We ran HSE on a vanadium-on-Sn substitution in SnSrO$_{3}$ in No. 74 (1-in-6 replacement) and found that its calculated gap between filled and empty levels is 2.959 eV, its net spin moment of the cell is 1 μB and its largest spin moment on one atom is 0.855 μB.

When a neutral Ga vacancy (site 2 of 3) in InGa2As3 in Pmm2 (24-atom cell) is calculated with AM05, the calculated gap between filled and empty levels is 0.000 eV.

When a neutral Si vacancy defect (site 7 of 7) in GeSi$_{7}$ in No. 31 (32-atom host supercell) is calculated with HSE, the calculated gap between filled and empty levels is 0.000 eV.

We ran HSE on Li2VGeO5 in P4/nmm and found that its calculated gap between filled and empty levels is 3.501 eV and its largest spin moment on one atom is 0.776 μB.

We ran HSE on an Ag-on-W substitution in h-WO$_{3}$ in No. 191 (Ag doping level: 11.1%) and found that its calculated gap between filled and empty levels is 0.000 eV.

When Cr at a substitutional site in Si-III (1-in-64 replacement) is calculated with r2SCAN+rVV10 (remark: doubtful: the moment doesn't fit the electron count, so bands are partly filled on this k-mesh), the calculated gap between filled and empty levels is 0.000 eV.

We ran GGA-PBEsol on a neutral In vacancy defect (site 1 of 3) in GaIn$_{3}$As$_{4}$ in No. 6 (32-atom host supercell) and found that its calculated gap between filled and empty levels is 0.000 eV.

We ran DFT-LDA on a neutral Al-on-In antisite (site 2 of 3) in In3Ga2Al3As8 in Cm (48-atom cell) and found that its calculated gap between filled and empty levels is 0.079 eV.